DFT results

Ba3 Mg1 O9 Ti1 W1 [P63mc, #186] | r2SCAN | electron effective mass 1.70 mₑ
Ag1 In5 Se4 Te4 [P-42m, #111] | r2SCAN+rVV10 | electron effective mass 0.12 mₑ
scandia [R-3, #148] | r2SCAN | electron effective mass 1.60 mₑ
Cd1 Pb3 S1 Se3 [Imm2, #44] | r2SCAN+rVV10 | electron effective mass 0.42 mₑ
F6 Fr2 Hg1 [Fm-3m, #225] | r2SCAN | electron effective mass 9.40 mₑ
Ba1 F6 Pd1 Rb1 [Imma, #74] | r2SCAN | electron effective mass 2.20 mₑ
C12H24INaO6 [R-3, #148] | r2SCAN+rVV10 | electron effective mass 1.10 mₑ
titanium dichloride [Fmm2, #42], (010) biaxial strain, ε = -0.5% | OFR2 (remark: doubtful) | electron effective mass 1.11 mₑ
tantalum dioxide [I41/a, #88] | r2SCAN | electron effective mass 2.10 mₑ
C11H15CrN2O10 [C2/c, #15] | r2SCAN+rVV10 | electron effective mass 5.30 mₑ
Ag2 Br6 Th1 [P-31m, #162] | HSE06+D3(BJ) | electron effective mass 0.35 mₑ
F1 O12 Se4 Y3 [P63, #173] | r2SCAN | electron effective mass 9.30 mₑ
C12H18N6O [C2/c, #15] | r2SCAN+rVV10 | electron effective mass 9.20 mₑ
NaCuRhF6 [P42nm] | r2SCAN | electron effective mass 13.00 mₑ
CsAuSe2O8 [P-1] | PBEsol (remark: doubtful) | electron effective mass 3.29 mₑ
rhombohedral selenium [R-3, #148] | rev-vdW-DF2 | electron effective mass 0.26 mₑ
NaPa2UO8 [F222] | r2SCAN | electron effective mass 11.00 mₑ
Cu1 Ge2 O6 Zn1 [C2/c, #15] | r2SCAN | electron effective mass 6.70 mₑ
H6 Ir1 Li1 Mg1 [P-43m, #215] | r2SCAN | electron effective mass 0.52 mₑ
Cu2ZrS3 [C2/m] | PBEsol | electron effective mass 0.79 mₑ
Ge1 Mg4 O8 Si1 [Pmc21, #26] | OFR2 | electron effective mass 0.41 mₑ
Al2B4AsP5 [Cm] | r2SCAN (remark: doubtful) | electron effective mass 0.38 mₑ
Bi1 Ca1 O6 Sb1 [P312, #149] | SCAN | electron effective mass 0.43 mₑ
Al1 Ga1 Re2 Si2 [P4mm, #99], (1,1) superlattice | BLYP | electron effective mass 0.61 mₑ